Simulation summary

r²SCAN gives Fe3Zn2 (space group P-1) a shear modulus of 57.5 GPa, a Young's modulus of 152 GPa, a Poisson ratio of 0.32, a density of 7.93 g/cm³, a hydrostatic bulk modulus of 138 GPa and a universal anisotropy index of 5.0.
r2SCAN+rVV10 gives cubic ZrMo2(111)/rhombohedral ZrCl2(0001) a shortest distance across of 2.79 Å and an interface dipole of 0.21 eV.
r2SCAN+rVV10 gives C5H6NO7V3 (space group P2_1) an electron mass within layers of 35 m_e, an electron density of states mass of 18 m_e, an effective density of conduction states at 300 K of 2e+21 per cm³, a distance to the next conduction band of its spin of 0.00 eV, a hole mass within layers of 38 m_e and a hole density of states mass of 12 m_e.
PET-OMAD-S (machine-learned potential) gives a Hf2Mo3Ge4(100) slab (space group P2_1/c) (slab thickness = 12.8 Å) a surface energy of 1.79 J/m2.
r²SCAN predicts that HfNiRhCu (space group Pmmm) has an interband ε2 (3 eV) of 23 and an interband ε2 (5 eV) of 9.0.
r²SCAN predicts that wolframite-type indium orthovanadate (remark: elastically unstable) has a density of 5.79 g/cm³. Experiment gives InVO4 (phase not stated) a density of 4.61 g/cm³ (crystalline phase).
r2SCAN+U predicts that BiCuNpO6 (space group Cc) has a mean Bader charge (Bi) of 2.11 e, a mean Bader charge (Cu) of 1.24 e, a mean Bader charge (Np) of 2.91 e and a mean Bader charge (O) of -1.04 e.
HSE06+D3 gives ZrTi3O8 (space group I-42d) a net magnetic moment of 0.00 μB/atom.
LDA gives V3Te (space group Pm-3n) a formation energy of -0.23 eV/atom.
r2SCAN+rVV10 predicts that a TiAl(101) coating on HfO2(110) (polar orthorhombic hafnia structure) (remark: this method failed a lab check: a work of adhesion's change between two substrates) has a work of separation of 1.93 J/m², a work of adhesion (at most twice the metal's surface energy) of 1.93 J/m² and a contact angle of 93 degrees.
PBE0 gives Cd5SSeTe3 (space group Cm) (under biaxial strain of +1.5% in the (001) plane) a calculated smallest direct gap of 1.836 eV.
r²SCAN predicts that skutterudite Co2Ge3Se3 has a calculated least direct gap slope with log volume of -2.17 eV and a hydrostatic bulk modulus of 107 GPa.
PBEsol predicts that Mg3HgO4 (space group C2/m) (remark: without LO-TO splitting) has a highest zone-center phonon frequency of 538 cm-1.
HSE06 predicts that ScVCl6 (space group C2/c) has a sizes of the largest moments within atomic spheres (V) of 1.75 μB.
r2SCAN+rVV10 with HSE06 band edges predicts that the 2D heterostructure MoSi2N4/MoSe2 (remark: this method failed a lab check: barrier for holes) has a hole barrier from the lower sheet into the upper of 0.397 eV.
HSE06 + spin-orbit coupling gives electrons in BaTeS2 (space group Imm2) a highest power factor over relaxation time (300 K) of 8.6 ×10¹⁰ W/(m K² s), a highest power factor over relaxation time (600 K) of 26 ×10¹⁰ W/(m K² s) and a highest power factor over relaxation time (900 K) of 42 ×10¹⁰ W/(m K² s).
PET-OMat-S (machine-learned potential) gives a substitutional zinc impurity at the magnesium site (Zn_Mg) (next to 4 Pt and 4 Rh) in Mg3RhPt2 (space group P-3m1) (1 in every 24 substituted) a substitution energy of 0.36 eV.
r2SCAN with HSE06 band edges predicts that 4H-SiC(000-1) contacted by TiPt8 (remark: this method failed its lab check) has an electron barrier of 1.10 eV and a hole barrier of 2.04 eV.
r²SCAN predicts that ScGa2 (space group Imma) has a density of 5.77 g/cm³, an energy above competing phases of -17 meV/atom, a cohesive energy of 3.86 eV/atom and a states at Fermi level of 0.51 per eV per atom.
r²SCAN predicts that Ca2(BO3)(OH)·H2O (space group P1) has a nearest neighbours (H–O) of 0.96 Å, a nearest neighbours (B–O) of 1.37 Å and a nearest neighbours (Ca–O) of 2.25 Å.
r²SCAN predicts that TiAuSi2 (space group Cmcm) has a states at the Fermi level per eV per atom of its element (Ti 3d) of 1.27, a states at the Fermi level per eV per atom of its element (Au 5d) of 0.082 and a states at the Fermi level per eV per atom of its element (Si 3p) of 0.15.
r²SCAN predicts that Zr3Pd12Al (space group P4/mmm) has a unscreened plasma energy of free electrons of 2.53 eV, a least unscreened plasma energy over polarisations of 1.74 eV, a lowest plasmon of 9.36 eV, a sunlight absorbed by an opaque piece of 43 %, a daylight through a 10 nm film of 9 % and a width of hyperbolic range of 0.00 eV.
PBEsol gives NiAl4 (space group R-3m) (remark: without LO-TO splitting) a highest zone-center phonon frequency of 340 cm-1.
r2SCAN+rVV10 gives PaSn4S7 (space group Cm) an electrons per atom (filled shells, Pa 6d) of 2.7, an electrons per atom (filled shells, Pa 5f) of 1.6, a band centre from the Fermi level (filled shells, Pa 5f) of -2.53 eV, an electrons per atom (filled shells, Sn 5s) of 1.8, a band centre from the Fermi level (filled shells, Sn 5s) of -6.04 eV and an electrons per atom (filled shells, Sn 5p) of 1.7.
r²SCAN gives a random alloy of ScMn0.5Ag0.5Ge (space group P-62m) a mean sizes of spin moments in atomic spheres (Sc) of 0.09 μB and a mean sizes of spin moments in atomic spheres (Mn) of 3.58 μB.
SevenNet-l3i5 (machine-learned potential) gives BaSrIn2Sn2H2 (space group Pc) (2 + 2 superlattice) a shear modulus (Hill average) of 11.64 GPa, a Young's modulus (Hill average) of 31.14 GPa, a Poisson's ratio (Hill average) of 0.337, a longitudinal speed of sound in a polycrystal of 2.969 km/s, a transverse speed of sound in a polycrystal of 1.471 km/s and an elastic Debye temperature of 164.3 K.
r²SCAN gives Y2Cu2O2TeSe (space group P4mm) (remark: signs depend on the cell's orientation) a Pockels coefficient (r33) of 1.42 pm/V, a Pockels coefficient (r51) of 0.79 pm/V and a Pockels coefficient (r13) of -0.06 pm/V.
r²SCAN gives Ca2Ir3Ga5 (space group Ibam) a bulk modulus of 120 GPa.
r2SCAN+rVV10 predicts that Cs3ScPu2Te6 (space group C2/m) has an energy above hull of 8 meV/atom, a cohesive energy of 3.88 eV/atom, a density of 6.01 g/cm³ and a formation energy with spin-orbit coupling of -1.445 eV/atom.
r²SCAN predicts that La2W4SiGe3C2 (space group I4mm) has a volume of 16.8 Å³/atom.
r²SCAN gives CoZnAs (space group P4/nmm) an elastic constant (C11) of 203 GPa, an elastic constant (C12) of 65.4 GPa, an elastic constant (C13) of 76.7 GPa, an elastic constant (C33) of 257 GPa, an elastic constant (C44) of 63.6 GPa and an elastic constant (C66) of 53.6 GPa.
HSE06+D3(BJ) predicts that TiSnSSe3 (space group Cm) has a calculated band gap of 0.84 eV.